Simulation summary

compound & symmetry & theory & longitudinal sound velocity v$_l$ (polycrystalline) [km/s] & transverse acoustic velocity v$_T$ in polycrystalline form [km/s] & elastic Debye temperature θ$_D$ [K] \\
\hline
LaAg$_5$ & F$\bar{4}$3m & PET-OMat-S (machine-learned potential) & 3.358 & 1.510 & 183.9 \\
ordered In$_{0.4}$Al$_{0.6}$As & Imm2 & PBEsol & 4.903 & 2.716 & 308.9 \\